Computed values

According to r2SCAN, Th2PtP2 (thorium platinum phosphide) in P63/mmc, hexagonal has a conventional cell volume (Z = 2) of 222.2 Å³ and a volume per atom of 22.22 Å³.
According to PBE, Al2Ga4P3As3 in Cm, monoclinic has a unit cell volume (Z = 2) of 533.0 Å³.
According to PBEsol, CdZnTe2 (cadmium zinc telluride) in P-4m2, tetragonal has a volume of the unit cell of 122.8 Å³ and a number of atoms in the cell of 4.
According to MACE-MPA-0 (machine-learned potential), HfSiO4 (hafnium silicate) in I41md, tetragonal has a unit-cell volume of 247.2 Å³ and a number of atoms in the cell of 24.
At the PET-MAD-S 1.6 (machine-learned potential) level, Cu2InGaTe4 (copper indium gallium telluride) in I-4, tetragonal shows a unit cell volume of 461.3 Å³ and a number of formula units Z of 2.
According to PBEsol, Mg2OS in Pmmn, orthorhombic has a cell volume V (8 atoms) of 110.3 Å³.
At the GFN1-xTB (tight binding) level, SiGe in R3m shows a volume of the unit cell (hexagonal axes) of 692.4 Å³ and a number of formula units Z of 15.
According to SevenNet-0 (machine-learned potential), SnTiH6 in Fm-3m has a unit cell volume (32 atoms) of 405.3 Å³ and a volume per atom of 12.67 Å³.
At the PET-MAD-S 1.6+D3(BJ) (machine-learned potential) level, YScN2 (yttrium scandium nitride) in C2/m, monoclinic shows a volume of the conventional unit cell of 206.5 Å³, a number of formula units Z of 4 and a volume per atom of 12.91 Å³.
At the rev-vdW-DF2 level, RuO2 (ruthenium dioxide) in P42/mnm, tetragonal shows a cell volume (Z = 2) of 62.94 Å³.
According to PBEsol, Ge2SSe in C2/m, monoclinic has a volume of the unit cell of 323.1 Å³ and a number of formula units Z of 4.
At the PBE level, TiGeSi in Fdd2, orthorhombic shows a cell volume V of 363.0 Å³, a number of formula units Z of 8 and a volume per atom of 15.13 Å³.
At the PBEsol level, theta-Ga2Cu shows a cell volume of 48.27 Å³, a number of atoms in the cell of 3 and a volume per atom of 16.09 Å³.
According to r2SCAN, SnGe3O8 in P2 has a volume of the conventional unit cell (12 atoms) of 118.0 Å³ and a volume per atom of 9.837 Å³.
At the PBEsol level, YPt2Al2 intermetallic in I4/mmm, tetragonal shows a cell volume V (Z = 2) of 181.9 Å³.
According to r2SCAN+rVV10, TmMg2Sn intermetallic in P4/mmm, tetragonal has a unit cell volume (4 atoms) of 91.72 Å³.